Simulation summary

Within r2SCAN with HSE06 band edges, a Hf-for-La substitution (Hf_{La}) in La2O5Pd2 (P4_2/m, #84) (growth conditions most conducive to defect formation) (remark: further charges may be stable) is found to have a formation energy with Fermi level at valence band top (charge +1) of 0.45 eV.
Within r2SCAN+rVV10 with HSE06 band edges, a Li-for-Sr substitution (Li_{Sr}) in S5SeSr6 (C2/m, #12) (8j site at (0.25, 0.33, 0.75), most favorable growth conditions for the defect) is found to have a formation energy with Fermi level at valence band top (charge +3) of 1.09 eV, a formation energy with Fermi level at valence band top (charge +2) of 1.41 eV, a formation energy with Fermi level at valence band top (charge +1) of 1.76 eV, a formation energy with Fermi level at valence band top (charge 0) of 1.58 eV and a formation energy with Fermi level at valence band top (charge -1) of 2.26 eV.
Within r2SCAN with HSE06 band edges, Cl on O's site in Sc6WO12 (R-3) (site 18f at 0.02 0.18 0.88, in the growth that favours it most) (remark: further charges may be stable) is found to have a formation energy with Fermi level at valence band top (charge 0) of 2.44 eV.
A Zr-for-Tm substitution (Zr_{Tm}) in AgSe2Tm (P2_12_12_1, #19) (growth conditions most conducive to defect formation) was studied in r2SCAN with HSE06 band edges, where its formation energy with Fermi level at valence band top (charge +1) equals -0.15 eV, its formation energy with Fermi level at valence band top (charge 0) equals 1.14 eV and its formation energy with Fermi level at valence band top (charge -1) equals 3.05 eV.
Within r2SCAN with HSE06 band edges, Ga on Be's site in BeSeO3·H2O (P212121) (in the growth that favours it most) (remark: further charges may be stable) is found to have a formation energy with Fermi level at valence band top (charge +1) of -1.55 eV, a formation energy with Fermi level at valence band top (charge 0) of 2.82 eV and a formation energy with Fermi level at valence band top (charge -1) of 6.42 eV.
A Li interstitial (Li_{i}) in CdSO4·H2O (P2_1/c, #14) (growth conditions most conducive to defect formation) was studied in r2SCAN with HSE06 band edges (remark: further charges may be stable), where its formation energy with Fermi level at valence band top (charge +1) equals -2.12 eV, its formation energy with Fermi level at valence band top (charge 0) equals 2.36 eV and its formation energy with Fermi level at valence band top (charge -1) equals 8.34 eV.
A Sb-for-Ge substitution (Sb_{Ge}) in CuGePS (R3m, #160) (growth conditions most conducive to defect formation) was studied in r2SCAN with HSE06 band edges, where its formation energy with Fermi level at valence band top (charge +1) equals 1.02 eV, its formation energy with Fermi level at valence band top (charge 0) equals 1.43 eV and its formation energy with Fermi level at valence band top (charge -1) equals 2.11 eV.
Zr on In's site in CaInF5 (C2/c) (in the growth that favours it most) was studied in r2SCAN with HSE06 band edges (remark: further charges may be stable), where its formation energy with Fermi level at valence band top (charge +1) equals -4.68 eV.
Within r2SCAN with HSE06 band edges, an As-site vacancy (V_{As}) in loellingite iron diarsenide (growth conditions most conducive to defect formation) (remark: further charges may be stable) is found to have a formation energy with Fermi level at valence band top (charge +2) of 1.41 eV, a formation energy with Fermi level at valence band top (charge +1) of 1.92 eV, a formation energy with Fermi level at valence band top (charge 0) of 2.89 eV and a formation energy with Fermi level at valence band top (charge -1) of 3.72 eV.
A N-for-Sb substitution (N_{Sb}) in half-Heusler NiSbY (growth conditions most conducive to defect formation) was studied in r2SCAN with HSE06 band edges, where its formation energy with Fermi level at valence band top (charge 0) equals 4.67 eV.
A Cl-for-O substitution (Cl_{O}) in bridgmanite (magnesium metasilicate) (growth environment most conducive to this defect, lattice site 4c (0.47, 0.25, 0.6)) was studied in r2SCAN with HSE06 band edges, where its formation energy with Fermi level at valence band top (charge +1) equals 0.09 eV.
Within r2SCAN with HSE06 band edges, a P-site vacancy (V_{P}) in As7Ga8P (F-43m, #216) (growth conditions most conducive to defect formation) is found to have a formation energy with Fermi level at valence band top (charge +1) of 2.01 eV and a formation energy with Fermi level at valence band top (charge 0) of 3.49 eV.
Within r2SCAN with HSE06 band edges, a Ni-site vacancy (V_{Ni}) in 2H-barium nickelate (P6_3/mmc, #194) (growth conditions most conducive to defect formation) is found to have a formation energy with Fermi level at valence band top (charge +1) of 3.32 eV, a formation energy with Fermi level at valence band top (charge 0) of 4.78 eV, a formation energy with Fermi level at valence band top (charge -1) of 6.28 eV and a formation energy with Fermi level at valence band top (charge -4) of 12.11 eV.
Interstitial Sr in matlockite-type SrClF (P4/nmm) (in the growth that favours it most) was studied in r2SCAN with HSE06 band edges (remark: further charges may be stable), where its formation energy with Fermi level at valence band top (charge +2) equals -5.74 eV, its formation energy with Fermi level at valence band top (charge +1) equals 0.01 eV and its formation energy with Fermi level at valence band top (charge 0) equals 6.61 eV.